DFT results

r2SCAN predicts that Ti3NbGa2N2 (P3m1) has a N(E_F) of 0.48 per eV per atom.

r2SCAN gives La2Cu4ZnSn (P-3m1) a N(E_F) of 0.66 per eV per atom.

r2SCAN predicts that BaRhIrB2 (I-4m2) has a N(E_F) of 0.22 per eV per atom.

r2SCAN gives Ba3Pt2In (P2_1/c) a N(E_F) of 0.57 per eV per atom.